r2SCAN run on La6RuPt2 in P21/c finished: DOS at the Fermi level (SOC included) = 0.97 per eV per atom, cohesive energy Ec including the spin-orbit interaction = 5.07 eV/atom
r2SCAN run on V2Pt9In in P4/mmm finished: DOS at the Fermi level (SOC included) = 0.59 per eV per atom
r2SCAN run on La2Pt3CuGe4 in P-4m2 finished: DOS at the Fermi level (SOC included) = 0.45 per eV per atom
r2SCAN run on YbFe6Ge6 in P6/mmm finished: DOS at the Fermi level (SOC included) = 0.33 per eV per atom
r2SCAN run on Ni3Sn-type UPt3 finished: DOS at the Fermi level (SOC included) = 0.88 per eV per atom
r2SCAN run on Cu3Sn4 in C2/m finished: DOS at the Fermi level (SOC included) = 0.33 per eV per atom
r2SCAN run on Ta4AlC3 MAX phase finished: DOS at the Fermi level (SOC included) = 0.34 per eV per atom, cohesive energy Ec including the spin-orbit interaction = 7.72 eV/atom
r2SCAN run on Pt2ZrIn in Pmmn finished: DOS at the Fermi level (SOC included) = 0.54 per eV per atom
r2SCAN run on AuZn2Sn4 in R-3m finished: DOS at the Fermi level (SOC included) = 0.29 per eV per atom
r2SCAN run on Ba2NiRhSn4 in Amm2 finished: DOS at the Fermi level (SOC included) = 0.46 per eV per atom
r2SCAN run on Ca2PtGe in Amm2 finished: DOS at the Fermi level (SOC included) = 0.53 per eV per atom
r2SCAN run on U2O2Cl5 in Cmmm finished: DOS at the Fermi level (SOC included) = 0.45 per eV per atom
r2SCAN run on Zr2FePt9 in P4/mmm finished: DOS at the Fermi level (SOC included) = 0.35 per eV per atom, cohesive energy Ec including the spin-orbit interaction = 5.99 eV/atom
r2SCAN run on ScPdCuSn in F-43m finished: DOS at the Fermi level (SOC included) = 0.35 per eV per atom
r2SCAN run on TaCo6Al5 in Cmmm finished: DOS at the Fermi level (SOC included) = 0.32 per eV per atom, cohesive energy Ec including the spin-orbit interaction = 4.93 eV/atom
r2SCAN+rVV10 run on La2GaBi in Cmcm finished: DOS at the Fermi level (SOC included) = 0.44 per eV per atom